At the GGA-PBEsol level, Mg6O4SeS (space group #164) shows a volume of the unit cell of 147.5 Å³, a number of formula units Z of 1 and a volume per atom of 12.29 Å³.

At the r²SCAN level, LaY2Cu3Si3 (space group #187) shows a volume of the unit cell (9 atoms) of 175.1 Å³.

According to HSE03, La8SiGe7 (space group Cm) has a volume of the unit cell of 857.9 Å³ and a number of formula units Z of 2.

According to r²SCAN, MgNi3Cu2 (space group #160) has a volume of the unit cell (hexagonal axes) of 219.8 Å³ and a number of formula units Z of 3.

At the r²SCAN level, LuAgSe2 (space group #166) shows a volume of the unit cell (hexagonal axes) of 280.3 Å³ and a number of atoms in the cell of 12.

At the PBE+D3(BJ) level, Sb3AsP4 (space group P1) shows a volume of the unit cell of 176.8 Å³ and a number of atoms in the cell of 8.

At the HSE06 level, MnGa2 (space group P4/mmm) (remark: doubtful) shows a volume of the unit cell (3 atoms) of 55.30 Å³.

At the PET-OMAD-S+D3(BJ) (machine-learned potential) level, BaIn2O4 (space group #166) shows a volume of the unit cell (hexagonal axes, Z = 3) of 351.7 Å³.